Computed values

Q: What does r²SCAN+rVV10 give for SnHgCu$_{2}$Te$_{4}$ in No. 121?
A: The shear modulus is 20 GPa and the Young modulus is 54 GPa.

Task: estimate the r²SCAN+rVV10 result for RuPo$_{2}$ in No. 12.
Answer: shear modulus 31 GPa and Young modulus 81 GPa